K$_{2}$Mo$_{3}$ReO$_{12}$ in R-3m, #166 (spin-orbit: if heavy) was studied in the Boltzmann equation for a metal (r²SCAN, scaled by Ziman's formula, with PBEsol's spin-orbit correction), where its phonon contribution to the resistivity at 77 K from Ziman's formula with the r2SCAN functional and any spin-orbit coupling (SOC) correction equals 1.24 micro-ohm cm.
HfZrAl$_{5}$Si in Pmma, #51 was studied in the Boltzmann equation for a metal (r²SCAN, scaled by Ziman's formula, with PBEsol's spin-orbit correction), where its phonon contribution to the resistivity at 77 K from Ziman's formula with the r2SCAN functional and any spin-orbit coupling (SOC) correction equals 2.98 micro-ohm cm.
Within the Boltzmann equation for a metal (r²SCAN, scaled by Ziman's formula, with PBEsol's spin-orbit correction), Ta3Re in Fm-3m is found to have a phonon contribution to the resistivity at 77 K from Ziman's formula with the r2SCAN functional and any spin-orbit coupling (SOC) correction of 1.33 micro-ohm cm.